DFT results

DFT-r2SCAN gives Ca3Ni2O6 (space group I4/mmm) a highest magnetic moment on any atom of 0.78 Bohr magnetons, a net magnetization of 0.00 T, a Fermi-level spin polarization magnitude of 0.00 % and a lowest energy among non-FM spin configurations, referenced to FM of -11 meV per magnetic atom. DFT-r2SCAN predicts that monoclinic CuGa3O6 (space group P21/c, monoclinic) has a highest magnetic moment on any atom of 0.91 Bohr magnetons, a net magnetization of 0.00 T and a lowest energy among non-FM spin configurations, referenced to FM of -74 meV per magnetic atom. r2SCAN+U+rVV10 gives triclinic Hg2MnF6 (space group P-1, triclinic) a highest magnetic moment on any atom of 3.26 Bohr magnetons, a net magnetization of 0.00 T and a lowest energy among non-FM spin configurations, referenced to FM of -15 meV per magnetic atom. DFT-r2SCAN predicts that tetragonal LiCdCo2Mn4S8 (space group P-42m, tetragonal) has a highest magnetic moment on any atom of 4.07 Bohr magnetons, a net magnetization of 0.46 T, a Fermi-level spin polarization magnitude of 100 % and a lowest energy among non-FM spin configurations, referenced to FM of -159 meV per magnetic atom.